DFT results

Q: What does r²SCAN with spin–orbit coupling give for C16H18N2Zn (P-1)?
A: The r2SCAN band gap with spin-orbit coupling is 1.76 eV.

Task: estimate the r²SCAN with spin–orbit coupling result for AgNa$_{4}$At$_{5}$ (#166).
Answer: r2SCAN band gap with spin-orbit coupling 1.53 eV

Q: What does r²SCAN with spin–orbit coupling give for CsHICl (#6)?
A: The r2SCAN band gap with spin-orbit coupling is 4.28 eV.

Q: What does r²SCAN with spin–orbit coupling give for ordered Hg$_{0.5}$Zn$_{0.5}$O (#33)?
A: The r2SCAN band gap with spin-orbit coupling is 1.45 eV.

Task: estimate the r²SCAN with spin–orbit coupling result for PdSrF$_{6}$ (#148).
Answer: r2SCAN band gap with spin-orbit coupling 2.56 eV

Task: estimate the r²SCAN with spin–orbit coupling result for BiLaO$_{2}$Cl$_{2}$ (#99).
Answer: r2SCAN band gap with spin-orbit coupling 2.58 eV

Q: What does r²SCAN with spin–orbit coupling give for Al5O6(BO3) (Cmc21)?
A: The r2SCAN band gap with spin-orbit coupling is 5.63 eV.

Task: estimate the r²SCAN with spin–orbit coupling result for SiO$_{2}$ (#12).
Answer: r2SCAN band gap with spin-orbit coupling 6.53 eV
Experimentally, SiO2 (quartz, P3121) has a band gap of 9.0 eV (approximate).

Q: What does r²SCAN with spin–orbit coupling give for HfGaLiBr$_{6}$ (#163)?
A: The r2SCAN band gap with spin-orbit coupling is 2.19 eV.

Q: What does r²SCAN with spin–orbit coupling give for Cs$_{6}$BrF$_{5}$ (#12)?
A: The r2SCAN band gap with spin-orbit coupling is 5.51 eV.

Q: What does r²SCAN with spin–orbit coupling give for Ag$_{2}$SrBr$_{4}$ (#12)?
A: The r2SCAN band gap with spin-orbit coupling is 2.62 eV.

Q: What does r²SCAN with spin–orbit coupling give for MgScGaS4 (Imma)?
A: The r2SCAN band gap with spin-orbit coupling is 0.78 eV.